When ZnInCrSe4 [Imma] is calculated with DFT (r2SCAN), the unit cell volume (Z = 4) is 641.2 Å³ and the volume per atom is 22.90 Å³.

We ran DFT (PBE) on Cd2ZnSe3 [I-4m2] and found that its unit cell volume (Z = 2) is 331.6 Å³.

When NdNi9Si2 [I41/amd] is calculated with DFT (PBE), the unit cell volume (Z = 4) is 596.2 Å³.

When Mo2Si [I4/mcm] is calculated with DFT (r2SCAN), the unit cell volume is 173.2 Å³, the number of atoms in the cell is 12 and the volume per atom is 14.43 Å³.

We ran r2SCAN+U on Ni6SeO8 [Fm-3m] and found that its unit cell volume is 598.8 Å³ and its number of formula units Z is 4.

We ran r2SCAN+rVV10 on In3S4 [Fd-3m] and found that its unit cell volume is 1331 Å³, its number of formula units Z is 8 and its volume per atom is 23.77 Å³.

When Nb3WS8 [C2/m] is calculated with GFN1-xTB (tight binding), the unit cell volume (Z = 2) is 371.3 Å³.

We ran SCAN+rVV10 on ZrSn2Te6 [R-3] and found that its unit cell volume (hexagonal axes) is 854.2 Å³ and its number of formula units Z is 3.

When CsCl-type NiSi is calculated with DFT (r2SCAN), the unit cell volume is 22.01 Å³ and the number of formula units Z is 1.

When Pb3HgS3Te [Pmm2] is calculated with rSCAN, the unit cell volume (8 atoms) is 228.1 Å³.

We ran DFT (PBEsol) on FePb2 [P42/mnm] (remark: not the ground state) and found that its unit cell volume (6 atoms) is 141.6 Å³.

When Na2SnCl6 [P-31m] is calculated with r2SCAN+rVV10, the unit cell volume (9 atoms) is 236.4 Å³ and the volume per atom is 26.27 Å³.

We ran DFT-LDA on BaSr3Pd [Pm-3m] and found that its unit cell volume is 208.9 Å³ and its number of atoms in the cell is 5.

We ran DFT (r2SCAN) on Li3Rh2Bi2 [R3m] and found that its unit cell volume (hexagonal axes, 21 atoms) is 374.6 Å³.

We ran hybrid DFT (HSE06) on CdZn2S3 [P3m1] and found that its unit cell volume is 261.6 Å³, its number of formula units Z is 2 and its volume per atom is 21.80 Å³.

When CuBiW2O8 [P1] is calculated with PET-MAD-S 1.6+D3(BJ) (machine-learned potential), the unit cell volume (12 atoms) is 157.2 Å³ and the volume per atom is 13.10 Å³.